formula & symmetry & functional & result \\
\hline
triclinic UO$_{3}$ & P$\bar{1}$, no. 2 & r2SCAN+rVV10 & cell volume V 167.4 Å³; number of atoms in the cell 12 \\
LiMgNiZn3 & P3m1 & HSE06 & cell volume (6 atoms) 84.60 Å³ \\